r2SCAN+rVV10 run on rhombohedral ZnTiSb2O6 in R3, No. 146 finished: total magnetic moment per formula unit = 0.00 μB
r2SCAN run on trigonal La3Mn5SnO14 in P321, No. 150 (remark: another spin order may be lower) finished: total magnetic moment per formula unit = 19.99 μB
PBE run on rhombohedral TlScTe2 in R-3m, No. 166 finished: total magnetic moment per formula unit = 0.00 μB
r2SCAN run on MnSnCl6 in P312 (remark: not the ground state) finished: total magnetic moment per formula unit = 5.00 μB
r2SCAN run on rhombohedral Tl3SbS3 in R3m, No. 160 finished: total magnetic moment per formula unit = 0.00 μB
LDA run on Fe3Co in P4/mmm finished: total magnetic moment per formula unit = 8.85 μB
LDA run on L21 Co2FeAl finished: total magnetic moment per formula unit = 4.74 μB
r2SCAN+U run on orthorhombic SrCr10O15 in Cmce, No. 64 finished: total magnetic moment per formula unit = 0.00 μB
PBE run on Fe3Co2Mn in P4/mmm (remark: another spin order may be lower) finished: total magnetic moment per formula unit = 12.30 μB
PBE+U run on CsCoFeF6 in C2/c finished: total magnetic moment per formula unit = 0.00 μB
PBE run on monoclinic NaAuSe2 in P21/c, No. 14 finished: total magnetic moment per formula unit = 0.00 μB
HSEsol run on Ca7MnSn4Se16 in C2/m (remark: the magnetic order is undecided) finished: total magnetic moment per formula unit = 5.00 μB